Simulation summary

TaPt3 (space group Pmmn), (001) surface
functional: DFT (r2SCAN)
vacuum work function: 5.24 eV

tetragonal Mg1 Ni1 Sc2 (space group P4/mmm), (110)-oriented surface, d_slab = 6.8 Å
functional: DFT (PBEsol)
vacuum work function: 3.43 eV

tetragonal Au1 Mg2 Rh1 (space group P4/mmm), (110)-oriented surface, d_slab = 11.4 Å
functional: DFT (r2SCAN)
vacuum work function: 4.36 eV

ScAg3Hg2 (space group C2/m), (001) surface
functional: DFT (r2SCAN)
vacuum work function: 4.17 eV

tetragonal Cr4 Mo3 (space group I4/mmm), (110)-oriented surface, d_slab = 4.2 Å
functional: DFT (LDA)
vacuum work function: 4.50 eV

hexagonal As1 Mo2 Si1 (space group P-6m2), (11-20)-oriented surface
functional: DFT (r2SCAN)
vacuum work function: 4.46 eV

tetragonal Ni3 Pt4 Ta1 (space group I4/mmm), (101)-oriented surface, Ni-terminated, with Pt, Ni, Pt and Ni beneath
functional: DFT (r2SCAN)
vacuum work function: 4.63 eV

trigonal N1 Ti2 (space group P-31m), (10-11)-oriented surface, d_slab = 6.5 Å
functional: hybrid DFT (HSE06)
vacuum work function: 2.83 eV